C8H7NO2S (space group P2_1/c) by r2SCAN+rVV10 -> S NQCC (absolute value) 14.0 MHz, highest nuclear quadrupole resonance frequency of sulfur 7.04 MHz
AlVO3 (aluminum vanadium oxide) (space group P2_1/m) by r2SCAN+U -> V NQCC (absolute value) 7.71 MHz, highest nuclear quadrupole resonance frequency of vanadium 1.62 MHz